- tetragonal Zr3Ba4O10 in No. 139: hybrid DFT (HSE06) cell volume (Z = 2) 530.4 Å³, volume per atom 15.60 Å³
- trigonal TiHfSe3 in No. 162: r²SCAN+rVV10 cell volume (Z = 2) 218.2 Å³
- CsCl-type CdLa in No. 221: PET-OMAD-S (machine-learned potential) cell volume 58.08 Å³, number of atoms in the cell 2
- YRhZn4 in F-43m: DFT (PBEsol) cell volume 363.1 Å³, number of atoms in the cell 24
- orthorhombic SnYLi in No. 62: DFT (r2SCAN) cell volume 278.6 Å³, number of atoms in the cell 12
- BaAl2O4 in P6322: MACE-MPA-0 (machine-learned potential) cell volume 216.7 Å³, number of atoms in the cell 14, volume per atom 15.48 Å³
- B2 ruthenium aluminide in No. 221: DFT (PBEsol) cell volume (2 atoms) 26.35 Å³
- cubic YRbFr2Br6 in No. 225: r²SCAN+rVV10 cell volume 1679 Å³, number of formula units Z 4
- TiNbWCu in Pmmm: rev-vdW-DF2 cell volume 62.53 Å³, number of atoms in the cell 4, volume per atom 15.63 Å³
- rhombohedral Ge2P2Se6 in No. 148: r²SCAN+rVV10 cell volume (hexagonal axes) 750.0 Å³, number of formula units Z 3, volume per atom 25.00 Å³
- CSi4 in I41/amd: DFT (PBEsol) cell volume 312.1 Å³, number of formula units Z 4, volume per atom 15.60 Å³
- orthorhombic InAg3 in No. 25: DFT (r2SCAN) cell volume 73.86 Å³, number of atoms in the cell 4, volume per atom 18.47 Å³
- trigonal zirconium ditelluride (ZrTe2) in No. 164: vdW-DF2 cell volume 107.4 Å³, number of formula units Z 1, volume per atom 35.80 Å³
- rhombohedral AlFe3O6 in No. 146: DFT (r2SCAN) cell volume (hexagonal axes) 289.2 Å³, number of atoms in the cell 30
- LiTbAs in P4/nmm: DFT (PBE) cell volume (6 atoms) 119.3 Å³
- cubic PtMnSb in No. 216: DFT (PBE) cell volume 241.7 Å³, number of formula units Z 4, volume per atom 20.14 Å³
- cubic titanium(IV) sulfide in No. 227: PET-OMAD-S (machine-learned potential) cell volume (48 atoms) 885.8 Å³
- orthorhombic Zn5Pd6Sc in No. 65: DFT (r2SCAN) cell volume (24 atoms) 347.8 Å³
- rhombohedral Al2Ga2InAs5 in No. 160: PET-MAD-S 1.6 (machine-learned potential) cell volume (hexagonal axes) 718.6 Å³, number of formula units Z 3, volume per atom 23.95 Å³
- Ga8N5P3 in P3m1: hybrid DFT (HSE06) cell volume (16 atoms) 230.3 Å³, volume per atom 14.39 Å³
- CoCl2 in P42/nmc: r²SCAN+U cell volume (6 atoms) 150.7 Å³
- hexagonal CoIrRu2 in No. 187: SevenNet-l3i5 (machine-learned potential) cell volume (Z = 2) 108.4 Å³
- orthorhombic AlAgZr2 in No. 65: hybrid DFT (HSE06) cell volume (Z = 2) 155.1 Å³, volume per atom 19.39 Å³
- triclinic SnSc2Se5 in No. 2: optB88-vdW cell volume (Z = 1) 212.0 Å³, volume per atom 26.50 Å³